Computed values

According to r²SCAN, Reuss's bound at 300 K, Fe3Co4Al (P4/mmm) has a r2SCAN Reuss-averaged bulk modulus at 300 K of 194.6 GPa.
According to r²SCAN, Reuss's bound at 300 K, CaPt3O6 (Cmmm) has a r2SCAN Reuss-averaged bulk modulus at 300 K of 198.9 GPa.
At the r²SCAN, Reuss's bound at 300 K level, LiCa3Al6O12 (R3m) shows a r2SCAN Reuss-averaged bulk modulus at 300 K of 46.1 GPa.
According to r²SCAN, Reuss's bound at 300 K, BaLaGaO4 (P2_12_12_1) has a r2SCAN Reuss-averaged bulk modulus at 300 K of 100.8 GPa.